Computed values

We ran r2SCAN on SrLaZnRuO$_6$ in Pc, #7 and found that its energy separation to the next valence band of the same spin is 0.00 eV. We ran r2SCAN+rVV10 on Eu(H2SO4)2(HSO4)2 in P-1 and found that its energy separation to the next valence band of the same spin is 0.01 eV. We ran r2SCAN+rVV10 on Li2CeAcSe4 in P2/m and found that its energy separation to the next valence band of the same spin is 1.24 eV and its energy distance to the opposite-spin VBM is 1.25 eV. When NiGeO$_3$ in Pmma, #51 is calculated with r2SCAN+U, the energy separation to the next valence band of the same spin is 0.01 eV.